Task: estimate the r2SCAN with HSE06 band edges result for a P atom occupying an O lattice site (PO) in rutile stannic oxide (space group P4₂/mnm) (remark: further charges may be stable).
Answer: unpaired-electron count n_unp at a net charge of +3 0.00, unpaired-electron count n_unp at a net charge of +1 0.00 and unpaired-electron count n_unp at a net charge of 0 1